Calculated properties

formula  symmetry  system  functional  result  experimental value
BaGeO3  P212121  -  r²SCAN  formation energy relative to the convex hull 15 meV atom⁻¹; cohesive energy Ec 5.37 eV/atom; ρ 5.02 g/cm^3  BaGeO3 (hexagonal): density 4.73 g/cm³
Sn₄As₂Se  Cmcm  -  r²SCAN+rVV10  ρ 6.54 g/cm^3; decomposition energy (negative if stable) 34 meV atom⁻¹; cohesive energy Ec 3.40 eV/atom; D(EF) 0.31 per eV per atom  -
Zr₆SiP₂  P6̄2m  -  HSE  ΔEf -1.08 eV/atom  -
MgNi₂RhN  P4/mmm  -  r²SCAN  C11 303 GPa; C12 146 GPa; C13 135 GPa; C33 329 GPa; C44 49.0 GPa; C66 65.5 GPa  -
Cs2La2PaS6  C2/m  -  r²SCAN+rVV10  average Bader charge of Cs 0.82 e; average Bader charge of La 1.92 e; average Bader charge of Pa 2.25 e; average Bader charge of S -1.29 e  -
orthorhombic Pt₃Ge₂(001) deposited on hexagonal Li₃P(101̄0)  -  -  r²SCAN+rVV10  shortest distance across the interface 2.30 Å; interface dipole (ID) 2.21 eV  -
Ti₈C  Fm3̄m  -  r²SCAN  bulk elastic modulus 117 GPa  -
SrAuAl2  Cmcm  -  r²SCAN  ε2^inter(3 eV) 12; ε2^inter(5 eV) 4.6  -
Pd3Pt4Cu2  C2/m  -  r²SCAN  intraband plasma frequency 3.86 eV; √⟨v_F²⟩ 2.54 ×10⁵ m/s; resistivity–mean free path product (ρλ) 10.7 ×10⁻¹⁶ Ω m²; smallest intraband plasma frequency 3.30 eV; ħω_p (max) 4.52 eV; ρ × λ (best axis) 8.35 ×10⁻¹⁶ Ω m²  -
BaIr₂Si₂  Fddd  -  r²SCAN  unscreened Drude plasma energy 2.80 eV; lowest principal unscreened plasma frequency 2.73 eV; lowest-energy plasmon 12.83 eV; αs (opaque sample) 54 %; light transmittance τv of a 10 nm layer 39 %; hyperbolic window width 0.00 eV  -
K₂SrCeO₄  P2/m  -  r²SCAN  ΔEf -2.73 eV/atom  -
ordered In₀.₅Al₀.₅N  Pmc2₁  Mn_In  r²SCAN with HSE06 band edges  (+2/+1) defect level above the top of the valence band 0.66 eV; (+2/+1) defect level below the bottom of the conduction band 1.84 eV  -